Simulation summary

Nb2Ba3O7 (space group I4/mmm), wavelength: 633, thickness: 200 by PBEsol -> smallest eigenvalue of the plasma frequency tensor 1.02 eV, intermediate-to-maximum principal plasma frequency ratio 1, optical transmission window width above the lowest-energy plasmon 0.85 eV, reflectance at 633 nm 8 %, plasmonic figure of merit −ε′/ε″ at 633 nm 0.00, CIELAB lightness 25
Ni3O4 (space group Cmmm), double counting: following, kelvin: 600 by PBEsol+DMFT at 600 K -> minimum of the magnetic-ion character at the VBM and at the CBM (DMFT, 0 if gapless or if the gap is set by a wide band) 1 %
Ac4C2Br5 (space group Immm) by r²SCAN+rVV10 -> theoretical density 6.80 g/cm³, cohesive energy of the solid 5.08 eV atom⁻¹, N(E_F) 0.175 per eV per atom
ZrNbNi6 (space group P-6m2) by r2SCAN -> calculated band gap 0.00 eV
MnSiB2O6 (space group R-3), u: 6.8, double counting: following, kelvin: 600 by PBEsol+DMFT at 600 K with U = 6.8 eV and no U on the anions, paramagnetic -> DMFT-calculated electronic gap of the paramagnet 4.9 eV, largest long-time local moment (z component, paramagnetic DMFT) 4.8 μB, largest DMFT instantaneous local moment m_inst along the spin quantisation axis 4.86 μB
half-Heusler BiPtSc by r2SCAN -> theoretical density 10.92 g/cm³, energy relative to the most stable decomposition products -176 meV per atom, cohesive energy of the solid 5.06 eV atom⁻¹, N(E_F) 0.01 per eV per atom
AuNb2C (space group P63/mmc) by r2SCAN -> net spin moment 0.00 μB/atom
aluminum orthotantalate (space group I41md) by r2SCAN -> theoretical density 7.30 g/cm³, cohesive energy of the solid 6.99 eV atom⁻¹ [observed: AlTaO4 (alumotantite, Pbcn): density 7.47 g/cm³]
TaCsS3 (space group P63mc) by r²SCAN+rVV10 -> net spin moment 0.00 μB/atom
CaYOF3 (space group P4/nmm) by r²SCAN+rVV10 -> E_ST (hole) 0.87 eV, separation between the STH level and the top of the valence band 2.33 eV, hole polaron migration barrier 0.02 eV
Ba2AsCl (space group R-3m) by r²SCAN+rVV10 -> volume per atom 35.9 Å³ per atom
MnCaKO4 (space group Cm) by r²SCAN+U -> theoretical density 3.10 g/cm³, energy relative to the most stable decomposition products 79 meV per atom